MACE-MPA-0 (machine-learned potential) predicts that CaYSeS (#160) has a lowest optical phonon at the zone centre (negative if imaginary) of 130.4 cm⁻¹.

DFT (PBEsol) gives In2Al3N5 (C2/m) (+2% biaxial strain in the (001) plane, other dimensions held) (remark: doubtful) an electron effective mass of 0.31 electron masses.

hybrid DFT (HSE06) gives K3CeNp3S8 (#166) a computed band gap of 0.00 eV.

DFT (r2SCAN) predicts that BaPdAg2In (#44) has a plasma frequency of 4.84 eV, a rms Fermi velocity of 6.77 ×10⁵ m/s, a resistivity times mean free path of 15.0 ×10⁻¹⁶ Ω m², a lowest plasma frequency of 4.05 eV, a highest plasma frequency of 5.36 eV and a resistivity times mean free path along best axis of 12.6 ×10⁻¹⁶ Ω m².

DFT (r2SCAN) gives Y2Ni2Al (Cmmm) a volume of 19.2 Å³ per atom.

HSE06 + spin-orbit coupling predicts that holes in BaIr2B2 (I4/mmm) has a Seebeck coefficient at 900 K (doping 1e+18 per cm³) of 8 μV/K, a Seebeck coefficient at 900 K (doping 1e+19 per cm³) of 8 μV/K, a Seebeck coefficient at 900 K (doping 1e+20 per cm³) of 8 μV/K and a Seebeck coefficient at 900 K (doping 1e+21 per cm³) of 8 μV/K.

DFT (r2SCAN) predicts that TiVIr6 (P4/mmm) has a field gradient Vzz (Ti) of -0.08 ×10²¹ V/m², a field gradient's asymmetry (Ti) of 0.00, a quadrupole coupling size (Ti) of 0.458 MHz, a highest NQR line (Ti) of 0.098 MHz, a field gradient Vzz (V) of 0.31 ×10²¹ V/m² and a field gradient's asymmetry (V) of 0.00.

DFT (r2SCAN) predicts that Zr3RhPt2ZnAl2 (Amm2) has an electrons per atom (filled shells, Zr 4d) of 3.0, a band centre from the Fermi level (filled shells, Zr 4d) of -2.60 eV, an electrons per atom (filled shells, Rh 4d) of 8.5, a band centre from the Fermi level (filled shells, Rh 4d) of -2.87 eV, an electrons per atom (filled shells, Pt 5d) of 8.9 and a band centre from the Fermi level (filled shells, Pt 5d) of -4.20 eV.